Simulation summary

Calculations on IrMgBa2O6 in Fm-3m with DFT-r2SCAN yield a cell volume of 528.4 Å³ and a number of atoms in the cell of 40.

Calculations on Zn2SrBaSi2 in P-6m2 with PET-OMAD-S (machine-learned potential) yield a volume of the conventional unit cell of 587.0 Å³ and a number of formula units Z of 4.

With PBE+D3, we obtain for CdEuGeS4 in Ama2 a cell volume V (Z = 4) of 646.8 Å³.

Calculations on In5As3S2O in Pmm2 with SevenNet-l3i5 (machine-learned potential) yield a unit cell volume of 324.9 Å³ and a number of atoms in the cell of 11.

Calculations on BaV2O8Se in Pnma with LAK yield a unit-cell volume of 690.2 Å³ and a number of formula units Z of 4.

With Hartree-Fock, we obtain for SnZr3O8 in P-43m a unit cell volume of 135.6 Å³ and a number of atoms in the cell of 12.

Calculations on GaInCu2S4 in I-42m with DFT-PBEsol yield a unit cell volume of 314.4 Å³ and a number of formula units Z of 2.

Calculations on Co3Ba2As2P2 in Ibam with DFT-PBE yield a volume of the conventional unit cell of 818.6 Å³ and a number of formula units Z of 4.

With PET-MAD-S 1.6+D3(BJ) (machine-learned potential), we obtain for SnZnO2 in Pm a unit cell volume of 196.1 Å³, a number of atoms in the cell of 12 and a volume per atom of 16.34 Å³.

Calculations on ZnHg2S3 in Cc with PBE0 yield a cell volume V of 568.5 Å³ and a number of formula units Z of 4.

With r²SCAN+U, we obtain for Ti3O5 in C2 a unit cell volume of 348.8 Å³ and a number of atoms in the cell of 32.

With DFT-PBE, we obtain for Lu5Co19B6 in P6/mmm a conventional cell volume (Z = 1) of 352.2 Å³.